{"formula": "B20 MnSi", "case": "dilute limit of Cu doping", "xc": "r2SCAN", "remark": "it replaces Mn", "heat of solution at saturation [eV]": 0.64, "change of volume [Å³ per solute atom]": -1.5}
{"formula": "monoclinic CrTaO4", "sg": "P21/c, #14", "xc": "r2SCAN+U", "field gradient Vzz (Cr) [×10²¹ V/m²]": -0.84, "field gradient's asymmetry (Cr)": 0.87, "quadrupole coupling size (Cr) [MHz]": 3.05, "highest NQR line (Cr) [MHz]": 1.71, "field gradient Vzz (Ta) [×10²¹ V/m²]": -23.9, "field gradient's asymmetry (Ta)": 0.05}